Calculated properties

SrCr2P2 in I4/mmm was studied in DFT (r2SCAN), where its formation energy equals -0.81 eV per atom.
Within DFT (r2SCAN), Ga4 Y2 Zr3 in P21/c, #14 is found to have a formation energy of -0.68 eV per atom.